We ran PET-OMat-S (machine-learned potential) on Ru2RhAl (P4/mmm, no. 123) and found that its lowest ω_opt(Γ) (< 0 if imaginary) is -86.00 cm^-1.

We ran LDA on hydrogen (H) (I4/mmm, no. 139) and found that its lowest ω_opt(Γ) (< 0 if imaginary) is 221.1 cm^-1.

When PdAuIn2 (P-3m1, no. 164) ((0001) in-plane biaxial strain of +3%) is calculated with GGA-PBEsol, the lowest ω_opt(Γ) (< 0 if imaginary) is 78.31 cm^-1.

When Zr2AuAs4 (P-4m2, no. 115) is calculated with GGA-PBEsol, the lowest ω_opt(Γ) (< 0 if imaginary) is 55.52 cm^-1.

We ran r²SCAN on ordered Cd0.5Zn0.5SiSb0.5P1.5 (P1, no. 1) (under an applied pressure of 4 GPa) and found that its lowest ω_opt(Γ) (< 0 if imaginary) is 66.86 cm^-1.

We ran rVV10 on Hf2TiS6 (P-3m1, no. 164) ((0001) in-plane biaxial strain of -1%) and found that its lowest ω_opt(Γ) (< 0 if imaginary) is -73.42 cm^-1.

We ran PET-OMat-S (machine-learned potential) on Ru2PtNiAl4 (P4mm, no. 99) and found that its lowest ω_opt(Γ) (< 0 if imaginary) is 75.19 cm^-1.

We ran PET-OMAD-S (machine-learned potential) on Y2SiS (P4/mmm) and found that its lowest ω_opt(Γ) (< 0 if imaginary) is 107.4 cm^-1.

We ran rev-vdW-DF2 on rocksalt zirconium carbide (Fm-3m, no. 225) (+1% uniaxial deformation along [111]) and found that its lowest ω_opt(Γ) (< 0 if imaginary) is 417.9 cm^-1.

When Ir2PdZn3 (Cmmm) is calculated with HSE, the lowest ω_opt(Γ) (< 0 if imaginary) is 55.02 cm^-1.

When In3GaAlSb5 (R3m) (+4.5% shear strain between [0001] and [1-100]) is calculated with GGA-PBEsol, the lowest ω_opt(Γ) (< 0 if imaginary) is 25.55 cm^-1.

When half-Heusler HfPtGe (+2.4% uniaxial deformation along [001]) is calculated with optB88-vdW, the lowest ω_opt(Γ) (< 0 if imaginary) is 166.5 cm^-1.

We ran r²SCAN on MgBiO3 (R-3) and found that its lowest ω_opt(Γ) (< 0 if imaginary) is 96.51 cm^-1.

We ran PET-MAD-S 1.6 (machine-learned potential) on HfRu2B2 (I4/mmm, no. 139) and found that its lowest ω_opt(Γ) (< 0 if imaginary) is 105.5 cm^-1.

When Ti4Cr (I4/m, no. 87) is calculated with SevenNet-l3i5 (machine-learned potential), the lowest ω_opt(Γ) (< 0 if imaginary) is 77.43 cm^-1.

When HfSnPtSe6 (R3, no. 146) ((0001) biaxial strain, ε_∥ = +2.4%, ε_⊥ = 0) is calculated with HSE06+D3(BJ), the lowest ω_opt(Γ) (< 0 if imaginary) is 37.90 cm^-1.

We ran SevenNet-0 (machine-learned potential) on InAl3P2Sb2 (Cm) (+1.5% shear strain between [010] and [001]) and found that its lowest ω_opt(Γ) (< 0 if imaginary) is 50.38 cm^-1.

When ordered Sn2.5Ge0.5Si2C (Cm, no. 8) ((001) in-plane biaxial strain of +1%) is calculated with r²SCAN, the lowest ω_opt(Γ) (< 0 if imaginary) is 64.98 cm^-1.

When L12 CoPt3 (under +3.6% shear between [110] and [001]) is calculated with r²SCAN, the lowest ω_opt(Γ) (< 0 if imaginary) is 109.0 cm^-1.

When Cd4Zn3S5Te2 (R3m, no. 160) ((0001) in-plane biaxial strain of +0.5%) is calculated with PET-OMat-S+D3(BJ) (machine-learned potential), the lowest ω_opt(Γ) (< 0 if imaginary) is 16.04 cm^-1.

When NaHBrI (Pm, no. 6) is calculated with GGA-PBEsol, the lowest ω_opt(Γ) (< 0 if imaginary) is 40.00 cm^-1, the average ε_∞ is 3.271 and the zero-frequency electronic refractive index (directional average) is 1.809.

When Ti2WNi (P4/mmm, no. 123) is calculated with EAM (force field), the lowest ω_opt(Γ) (< 0 if imaginary) is 137.4 cm^-1.

When NiPtCu8 (P4/m) (+0.8% biaxial strain in the (001) plane) is calculated with EAM (force field), the lowest ω_opt(Γ) (< 0 if imaginary) is 107.6 cm^-1.

We ran GGA-PBEsol on Rb2AgLaCl6 (Fm-3m, no. 225) and found that its lowest ω_opt(Γ) (< 0 if imaginary) is -55.05 cm^-1, its average ε_∞ is 3.130, its zero-frequency electronic refractive index (directional average) is 1.769 and its n_e − n_o is 0.000.